DFT results

formula & space group & system & method & remark & result \\
\hline
Na$_{2}$Cr$_{2}$O$_{7}$ & P-1, no. 2 & - & r²SCAN & - & splitting of the top two valence bands 0.01 eV \\
SiO glass (atomic ratio Si:O = 33.3:66.7) & - & Te atom occupying a Si site & HSE06 & this method missed its lab check; a learned potential made the glass; HSE06 spreads holes too much in silica; only 3 of 6 sites gave a value; often inside a band & site-to-site standard deviation of the vertical transition level (+1 → +2) relative to the valence band maximum 0.11 eV \\
β-NaFeO2-type ZnGeN$_{2}$ & - & H in an interstitial position & r2SCAN with HSE06 band edges & - & (-/+) defect level above the top of the valence band 3.01 eV; (-/+) defect level below the bottom of the conduction band 0.24 eV \\
Ba$_{6}$RhS$_{2}$I$_{3}$ & C2/m, no. 12 & - & r2SCAN+rVV10 & - & total spin magnetic moment with spin-orbit coupling 1.81 μB per formula unit \\
C$_{3}$Si$_{2}$ & Imm2, no. 44 & - & PBEsol & - & mean density of states in a window of roughly ±0.2 eV centred on E$_{F}$ 0.128 states/eV per atom \\
Cd$_{2}$GeS$_{4}$ & I-4, no. 82 & with the lattice vectors of Cd$_{2}$GeSe$_{4}$ & HSE06 & without LO-TO splitting & top zone-centre optical mode 360 cm-1 \\
B2 VRu & - & - & r²SCAN & - & net magnetization 0.40 Bohr magnetons per atom \\
MgScGaO$_{4}$ & Imma, no. 74 & Si atom occupying a Ga lattice site, growth conditions giving the lowest defect formation energy & r2SCAN with HSE06 band edges & - & formation energy at the VBM for charge state +1 -2.60 eV; formation energy at the VBM for charge state 0 2.14 eV \\
C$_{14}$H$_{15}$ClN$_{2}$ & P2$_{1}$, no. 4 & - & HSE06 & - & theoretical lowest direct bandgap 4.37 eV; theoretical E$_{g}$^SOC 4.31 eV \\
Ca$_{3}$NiIn$_{3}$Si$_{2}$ & P-62m, no. 189 & - & r²SCAN & - & abs(C$_{Q}$) for Ni 20.2 MHz; highest Ni NQR frequency 10.1 MHz; main component V$_{zz}$ of the EFG tensor at In -8.53 ×10²¹ V/m²; η of the EFG at In 0.19; abs(C$_{Q}$) for In 159 MHz; highest In NQR frequency 26.4 MHz \\
In$_{4}$GaB$_{2}$P$_{7}$ & Imm2, no. 44 & (010) in-plane biaxial strain of +3%, no out-of-plane cell relaxation & HSE12 & - & theoretical smallest direct gap 1.391 eV; median energy of optical excitations 5.065 eV \\
RaPb$_{4}$S$_{5}$ & Immm, no. 71 & - & r2SCAN+rVV10 & - & E above hull 23 meV per atom; cohesive energy 3.92 eV per atom; ρ 7.19 g cm⁻³; energy of formation including the spin-orbit interaction -0.874 eV per atom \\
C$_{2}$H$_{6}$N$_{4}$O$_{4}$PRb & Fdd2, no. 43 & T = 300 K & r2SCAN+rVV10 & - & frequency ω at which the normalized cumulative κ$_{L}$ reaches 50% 43 cm-1 \\
elpasolite K$_{2}$NaCrF$_{6}$ (210) surface & - & - & r2SCAN+U & - & specific surface energy 0.60 J m-2 \\
Ag$_{5}$GaAl$_{2}$ & Immm, no. 71 & - & r²SCAN & - & absorptive part of the interband relative permittivity at 0.5 eV 85; absorptive part of the interband relative permittivity at 0.75 eV 73; absorptive part of the interband relative permittivity at 1 eV 50; absorptive part of the interband relative permittivity at 1.25 eV 35; absorptive part of the interband relative permittivity at 1.5 eV 29; absorptive part of the interband relative permittivity at 2 eV 19 \\
MgCrMn$_{2}$B$_{4}$ & Pmmm, no. 47 & - & SevenNet-0 (machine-learned potential) & - & bulk modulus B 233 GPa \\